GGA-PBEsol gives Co4Al3Si [P4/mmm] (remark: without LO-TO splitting) a highest Γ-point phonon frequency of 416 1/cm.